formula & space group & functional & result \\
\hline
NbAlN & P4/nmm, #129 & HSE06 & unit cell volume 72.85 Å³; number of atoms in the cell 6 \\
Sn$_2$AsS & R-3m, #166 & HISS & unit cell volume (hexagonal axes) 282.1 Å³; number of formula units Z 3 \\